First-principles data

| Crystal | Space group | Functional | Volume of the conventional unit cell (8 atoms) [Å³] | Volume per atom [Å³] |
|---|---|---|---|---|
| Ti2MoNbRu4 | Pmmm | GGA-PBE | 119.9 | 14.99 |